Simulation summary

K3Mn2GeCl9 [P-3m1, #164] was studied in r2SCAN+U+rVV10, where its ΔE_hull equals 53 meV atom⁻¹ and its ρ equals 2.65 g/cm^3.